Simulation summary

Q: What does HSE06 + SOC give for electrons in LaBiO4 (space group P2_1/c, no. 14)?
A: The Seebeck coefficient (1e+18 cm⁻³ doping, 600 K) is -518 uV/K, the Seebeck coefficient (1e+19 cm⁻³ doping, 600 K) is -323 uV/K, the Seebeck coefficient (1e+20 cm⁻³ doping, 600 K) is -148 uV/K and the Seebeck coefficient (1e+21 cm⁻³ doping, 600 K) is -52 uV/K.

Q: What does r2SCAN give for Y2Zn5Sn (space group Cmcm)?
A: The closest Zn–Zn contact distance is 2.48 angstrom, the dNN(Zn–Sn) is 2.61 angstrom and the dNN(Y–Zn) is 3.03 angstrom.